At the r2SCAN meta-GGA level, Ti₂V₄Ge₃C₃ [C2/c] shows a volume of the unit cell of 585.6 Å³ and a number of formula units Z of 4. At the WC level, Ti₃N [P6₃22] shows a volume of the unit cell (8 atoms) of 108.5 Å³ and a volume per atom of 13.57 Å³. At the r2SCAN meta-GGA level, Y₃Hg₂Ga₄Ge₂ [P3̄m1] shows a volume of the unit cell of 240.7 Å³, a number of formula units Z of 1 and a volume per atom of 21.88 Å³. At the PBE+U level, KCrOF3 [Pbam] shows a volume of the unit cell (24 atoms) of 380.9 Å³. According to SevenNet-l3i5 (machine-learned potential), YAlO₃ [R32] has a volume of the unit cell (hexagonal axes, 30 atoms) of 350.2 Å³. According to DFT (PBEsol), BeZn₂Te₃ [Cmc2₁] has a volume of the unit cell of 618.1 Å³ and a number of formula units Z of 4. At the r²SCAN+U level, KBaNiO₃ [P2₁/m] shows a volume of the unit cell (12 atoms) of 215.6 Å³ and a volume per atom of 17.97 Å³. At the r2SCAN meta-GGA level, VMnOsGe [F4̄3m] shows a volume of the unit cell (Z = 4) of 203.4 Å³ and a volume per atom of 12.71 Å³. According to EAM (force field), Ti₃Cu₅Al₂ [P4/mmm] has a volume of the unit cell of 146.1 Å³, a number of formula units Z of 1 and a volume per atom of 14.61 Å³. At the r2SCAN meta-GGA level, Ga₂Al₂As₃Sb [Amm2] shows a volume of the unit cell (16 atoms) of 389.9 Å³. At the r²SCAN+rVV10 level, NaBi3Se5 [C2/m] shows a volume of the unit cell (36 atoms) of 1014 Å³ and a volume per atom of 28.16 Å³. At the DFT (PBEsol) level, La₄AlGa₃O₁₂ [P1̄] shows a volume of the unit cell of 229.8 Å³ and a number of formula units Z of 1. According to r²SCAN+rVV10, YCoSn [Pnma] has a volume of the unit cell of 249.2 Å³, a number of atoms in the cell of 12 and a volume per atom of 20.77 Å³. According to DFT (PBE), MgCr₂Se₄ [Fd3̄m] has a volume of the unit cell of 1245 Å³, a number of formula units Z of 8 and a volume per atom of 22.22 Å³. At the PET-MAD-S 1.6 (machine-learned potential) level, Ag₃Cu₃Sn₂ [Pmm2] shows a volume of the unit cell (8 atoms) of 132.3 Å³. At the DFT (PBEsol) level, TaCo₂Cu [P4/mmm] shows a volume of the unit cell (Z = 1) of 47.71 Å³ and a volume per atom of 11.93 Å³. According to HSE06 hybrid DFT, Pb₂Zn₂SeTe₃ [P4̄m2] has a volume of the unit cell of 280.1 Å³ and a number of formula units Z of 1. According to AM05, BaAlSi [P6̄m2] has a volume of the unit cell of 80.91 Å³ and a number of formula units Z of 1. At the r2SCAN meta-GGA level, rock-salt YAs [Fm-3m] shows a volume of the unit cell of 197.5 Å³, a number of atoms in the cell of 8 and a volume per atom of 24.68 Å³. According to r²SCAN-L, GeZr2C3 [P3m1] has a volume of the unit cell (Z = 2) of 181.4 Å³. At the SevenNet-l3i5 (machine-learned potential) level, ordered MgS₀.₆Te₀.₄ [I4̄m2] shows a volume of the unit cell of 544.2 Å³ and a number of atoms in the cell of 20. According to r²SCAN+rVV10, NaCaScBr₆ [Cc] has a volume of the unit cell of 1091 Å³ and a number of formula units Z of 4. According to r2SCAN meta-GGA, ZrNi₉Si₄ [I4/mcm] has a volume of the unit cell (56 atoms) of 655.8 Å³. At the rVV10 level, W2Mo3S6Se4 [Cm] shows a volume of the unit cell of 590.4 Å³ and a number of atoms in the cell of 30. At the HSE06 hybrid DFT level, NaLi₂NbO₄ [Pmn2₁] shows a volume of the unit cell (Z = 2) of 201.4 Å³. At the DFT (PBEsol) level, Mn₂FeGe [P4/mmm] shows a volume of the unit cell of 46.52 Å³, a number of formula units Z of 1 and a volume per atom of 11.63 Å³. According to AM05, delta-Pd2Al3 [P-3m1] has a volume of the unit cell of 79.45 Å³ and a number of atoms in the cell of 5. At the DFT (PBEsol) level, V₂GaB [P6₃/mmc] shows a volume of the unit cell of 97.20 Å³, a number of formula units Z of 2 and a volume per atom of 12.15 Å³. At the r2SCAN meta-GGA level, Cu2ScIrS4 [Pm] shows a volume of the unit cell (8 atoms) of 135.6 Å³. According to AM05, ScCdInO₄ [R3m] has a volume of the unit cell (hexagonal axes) of 291.3 Å³ and a number of atoms in the cell of 21. According to DFT (PBEsol), InPS [P21/m] has a volume of the unit cell of 119.8 Å³, a number of atoms in the cell of 6 and a volume per atom of 19.97 Å³. According to PBEsol+U, MnTiF₆ [Fm3̄m] has a volume of the unit cell of 495.5 Å³ and a number of formula units Z of 4.